Formula	Space group	Method	Result
Cs2AuCl	Cmcm	r2SCAN+rVV10	computed smallest direct gap 0.842 eV
BiSF	P6_3mc, hexagonal	HSE06+D3(BJ)	computed smallest direct gap 2.636 eV; hole mass (harmonic mean over directions) 0.647 m_e